DFT results

V2Li7O4F7 (C2) / r²SCAN+U / unit-cell volume 383.6 Å³ / number of formula units Z 2
Ti2InCsO6 (P4/mmm) / GGA-PBE / cell volume 125.4 Å³ / number of atoms in the cell 10 / volume per atom 12.54 Å³
2H-NbSe2 (P63/mmc) / r²SCAN / unit cell volume 141.1 Å³ / number of atoms in the cell 6
BaSrZn2In2 (P-3m1) / GGA-PBEsol / unit cell volume (6 atoms) 167.1 Å³ / volume per atom 27.85 Å³
Rb4Te3Se (Pm) / GGA-PBEsol / volume of the conventional unit cell 292.7 Å³ / number of formula units Z 1 / volume per atom 36.59 Å³
CuHgMg (Imma) / GGA-PBE / unit-cell volume 226.5 Å³ / number of formula units Z 4 / volume per atom 18.88 Å³
Heusler GaNbNi2 (Fm-3m) / PET-OMat (a learned potential that was trained on PBE), at its own relaxed structure and not DFT's / unit cell volume (16 atoms) 215.2 Å³
SrCaAu2Sn2 (P-3m1) / r²SCAN+D3(BJ)-ATM+SOC / unit cell volume 149.7 Å³ / number of formula units Z 1
xenotime YPO4 / r²SCAN+rVV10 / unit cell volume 284.6 Å³ / number of formula units Z 4
WPtBaO6 (P312) / GGA-PBEsol / volume of the conventional unit cell (Z = 1) 136.3 Å³ / volume per atom 15.15 Å³
Hf4GeAs3 (P-3m1) / r²SCAN / unit cell volume 159.0 Å³ / number of atoms in the cell 8
Ge2Bi4Se3Te5 (R3m) / rev-vdW-DF2 / unit cell volume (hexagonal axes) 1279 Å³ / number of formula units Z 3
RhSiSe3Cl (P21/m) / r²SCAN+rVV10 / volume of the unit cell (12 atoms) 283.1 Å³ / volume per atom 23.59 Å³
Zr2HfCN2 (C2/m) / PET-OMat-S (machine-learned potential) / unit cell volume (Z = 4) 295.2 Å³
CdO (Fm-3m) / GGA-PBE / cell volume V 109.4 Å³ / number of atoms in the cell 8
Cu2AgO4 (C2/m) / r²SCAN / volume of the unit cell 161.7 Å³ / number of atoms in the cell 14
Ni2MnO6 (P-31m) / r²SCAN+rVV10 / unit cell volume (Z = 1) 89.09 Å³
Ag3Sb (Pmm2) / GGA-PBEsol / unit-cell volume 75.46 Å³ / number of formula units Z 1
Ti3ZnBi2Sr2O12 (Pc) / r²SCAN / volume of the unit cell 512.4 Å³ / number of atoms in the cell 40
FeCoSi (P63/mmc) / MACE-MPA-0 (machine-learned potential) / volume of the unit cell (Z = 2) 66.91 Å³ / volume per atom 11.15 Å³
TiW7 (P4/mmm) / EAM (force field) / unit-cell volume (Z = 1) 128.4 Å³ / volume per atom 16.05 Å³
GeSi3 (P-4m2) / GGA-PBEsol / unit cell volume 82.45 Å³ / number of atoms in the cell 4
CuCs2Br4 (Pnma) / r²SCAN+rVV10 / volume of the conventional unit cell 1010 Å³ / number of atoms in the cell 28 / volume per atom 36.08 Å³
Mo6Ta (Fmmm) / GGA-PBE / unit cell volume (28 atoms) 451.1 Å³ / volume per atom 16.11 Å³
CH3Cl (Cmc21) / r²SCAN+rVV10 / volume of the unit cell (20 atoms) 224.0 Å³
Rh2Lu Laves phase / r²SCAN / volume of the conventional unit cell 408.7 Å³ / number of atoms in the cell 24
HfSi2O6 (C222) / GGA-PBE / cell volume (Z = 2) 310.8 Å³
Al2CuNi3 (P3m1) / HSE / volume of the unit cell 71.96 Å³ / number of formula units Z 1
K2Br3 (R-3c) / GGA-PBE (remark: doubtful: it relaxed to a cell whose proportions differ from the given one's by over 8%) / cell volume V (hexagonal axes) 1223 Å³ / number of formula units Z 6
UO3 (Pnma) / r²SCAN / unit cell volume (Z = 4) 223.4 Å³ / volume per atom 13.96 Å³
Hf2S (P63/mmc) / GGA-PBE / conventional cell volume 116.8 Å³ / number of atoms in the cell 6 / volume per atom 19.46 Å³
Sb4TeSe5 (R-3m) / r²SCAN+rVV10 / unit cell volume (hexagonal axes) 842.7 Å³ / number of atoms in the cell 30